Simulation summary

Calculations on CeNi2Sb2 [I4/mmm] with DFT (r2SCAN) yield a net magnetization of 0.00 μB per atom.